Computed values

Task: estimate the PBEsol result for VAgGa₂ (P4/mmm).
Answer: wavenumber of the lowest-lying optical phonon at the Brillouin zone centre (negative if imaginary) 50.03 cm⁻¹

Q: What does r2SCAN give for HfCr₂Al₅ (I4/mmm)?
A: The interband ε2 at 3 eV is 19 and the interband ε2 at 5 eV is 11.

Task: estimate the GW (G0W0@r²SCAN) result for Ag₂ZrF₆ (P3̄1m).
Answer: calculated bandgap 5.5 eV

Q: What does r²SCAN + spin-orbit coupling give for NH₃ (P2₁3)?
A: The hole-band spin splitting is 0.00 meV and the spin splitting ΔCB is 0.00 meV.

Q: What does HSE06 give for magnesium-site aluminum (Al_Mg) in ordered Mg₀.₈Zn₀.₂Se (R3m) (site at 0 0 0.4, multiplicity 3, Wyckoff letter a)?
A: The (1+/0) charge transition level above the VBM is 2.99 eV and the (1+/0) charge transition level below the CBM is 0.05 eV.

Q: What does r2SCAN give for ScSn (Cmcm)?
A: The total magnetic moment per atom is 0.0 Bohr magnetons per atom.

Q: What does Meep, on r²SCAN give for L21 AgAuZn₂?
A: The extinction ratio of the wire-grid polariser at a wavelength of 248 nm is 12.7 dB and the transmission of the wire grid at 248 nm is 39 %.

Task: estimate the r2SCAN result for TiAuSn (P6₃mc).
Answer: magnitude of ms(Ti) with SOC 1.06 Bohr magnetons

Q: What does r²SCAN+U give for CaLaCoO₄ (I4mm)?
A: The bulk modulus B0 is 171 GPa.

Task: estimate the r2SCAN result for high-pressure orthorhombic FeP₄ (300 K).
Answer: lattice thermal conductivity κL in the a direction 40 W/m-K, b-axis lattice thermal conductivity 35 W/m-K and lattice thermal conductivity along [001] 31 W/m-K

Task: estimate the HSE06 result for Cd₇S₂Se₃Te₂ (R3m).
Answer: calculated minimum direct band gap 0.786 eV

Q: What does r²SCAN+rVV10 give for Ca3BiTe (Cmce)?
A: The phonon contribution to the Helmholtz free energy (T = 50 K) is 22 meV/atom, the phonon contribution to the Helmholtz free energy (T = 100 K) is 16 meV/atom, the phonon contribution to the Helmholtz free energy (T = 200 K) is -10 meV/atom, the phonon contribution to the Helmholtz free energy (T = 298 K) is -48 meV/atom, the phonon contribution to the Helmholtz free energy (T = 600 K) is -207 meV/atom and the phonon contribution to the Helmholtz free energy (T = 1000 K) is -478 meV/atom.

Task: estimate the r2SCAN result for MnCr₂Se₂S₂ (F4̄3m).
Answer: averaged Mn self-IFC 111 N/m, averaged Cr self-IFC 177 N/m, averaged Se self-IFC 144 N/m and averaged S self-IFC 131 N/m

Q: What does HSE06+BSE give for Sr3V2O8 (R-3m) (-3.6% biaxial strain in the (0001) plane, other dimensions held)?
A: The EB of the lowest-lying direct exciton is 1.750 eV, the optical gap (lowest bright exciton) is 3.831 eV and the index of refraction at 589 nm (excitons included) is 2.059.

Task: estimate the HSE06 result for Sr2NiN2 (I4/mmm).
Answer: calculated Eg (direct) 2.79 eV

Q: What does r²SCAN + spin-orbit coupling give for ScCo12B6 (R-3m)?
A: The μ₀M_spin is 0.63 T.

Q: What does r2SCAN give for the 193Ir Mössbauer effect in SrMg₂IrGa (P4/mmm)?
A: The Ir IS vs. Ir metal is 0.78 mm/s.

Task: estimate the r2SCAN result for HoNbO4 (C2/c) (at 300 K).
Answer: frequency ω at which the normalized cumulative κL reaches 50% 69 cm⁻¹ and frequency ω at which the normalized cumulative κL reaches 90% 296 cm⁻¹

Q: What does optB88-vdW give for Pt4Au (C2/m)?
A: The ΔEf is 0.0 eV atom⁻¹.

Q: What does PET-OMAD-S+D3(BJ) (machine-learned potential) give for Cd₄SSe₂Te (P4̄m2) (ε_[001] = -1%, uniaxial)?
A: The mean atomic volume is 28 Å^3/atom.

Q: What does r²SCAN+rVV10 give for LaPtTe (C2/m)?
A: The average volume of lanthanum atoms by Bader partitioning is 22.0 Å³, the average volume of platinum atoms by Bader partitioning is 26.5 Å³ and the average volume of tellurium atoms by Bader partitioning is 34.7 Å³.

Task: estimate the r2SCAN result for Ag12Zn3Al (P4/mmm).
Answer: 450 nm reflectance 74 %, 550 nm reflectance 77 %, 633 nm reflectance 83 % and 650 nm reflectance 86 %

Q: What does r2SCAN give for GaOF (P4₁2₁2)?
A: The wavenumber ν̃ of the most intense IR line is 757 cm⁻¹, the maximum IR mode intensity is 261 km/mol, the total infrared intensity is 1257 km/mol and the ωLO,max is 818 cm⁻¹.

Q: What does r2SCAN give for SrPdGe₂ (R3̄m)?
A: The spectral width of the indefinite-permittivity range is 0.00 eV and the average interband dielectric loss factor ε″ over the 800–2500 nm band is 17.

Task: estimate the HSE06 result for LaAuGa₂ (R3̄m) (under biaxial strain of +1.5% in the (0001) plane).
Answer: wavenumber of the lowest-lying optical phonon at the Brillouin zone centre (negative if imaginary) 69.42 cm⁻¹

Q: What does r2SCAN give for NdZnIn (P6₃/mmc)?
A: The ħω_p is 3.20 eV, the root mean square (RMS) electron velocity on the Fermi surface is 4.29 ×10⁵ m/s, the ρ0 × λ is 25.7 ×10⁻¹⁶ Ω m², the smallest intraband plasma frequency is 2.00 eV, the maximum plasma frequency is 3.66 eV and the resistivity × MFP along the best axis is 21.2 ×10⁻¹⁶ Ω m².

Task: estimate the r2SCAN result for ordered Mg₀.₅Zn₀.₅S (P4̄m2).
Answer: n (E ⊥ c) 2.139 and nc 2.109

Q: What does r2SCAN give for SrCaPdAg (Amm2)?
A: The ħω_p is 4.11 eV, the root mean square (RMS) electron velocity on the Fermi surface is 6.14 ×10⁵ m/s, the ρ0 × λ is 19.7 ×10⁻¹⁶ Ω m², the smallest intraband plasma frequency is 3.51 eV, the maximum plasma frequency is 4.73 eV and the resistivity × MFP along the best axis is 16.3 ×10⁻¹⁶ Ω m².

Q: What does PBEsol give for MoPt₄ (I4/mmm)?
A: The mean atomic volume is 15 Å^3/atom.

Q: What does r2SCAN give for CaZn₂Sn₂ (P2₁/m)?
A: The 3d-projected electron count per Zn site in the occupied bands is 10, the occupied Zn 3d band centre relative to EF is -8.04 eV, the 5s-projected electron count per Sn site in the occupied bands is 1.7, the occupied Sn 5s band centre relative to EF is -7.75 eV, the 5p-projected electron count per Sn site in the occupied bands is 3.7 and the occupied Sn 5p band centre relative to EF is -3.10 eV.

Task: estimate the PET-MAD-S 1.6 (machine-learned potential) result for Ca₂SbF (Pmmn).
Answer: wavenumber of the lowest-lying optical phonon at the Brillouin zone centre (negative if imaginary) 53.95 cm⁻¹, lattice thermal conductivity at 300 K, averaged over x, y and z 2.267 W/m-K and average lattice thermal conductivity of the isotopically pure crystal at 300 K 2.277 W/m-K

Task: estimate the r2SCAN result for Pd₄Ag₇Au (P1̄).
Answer: density of states at the Fermi level with spin-orbit coupling 0.31 per eV per atom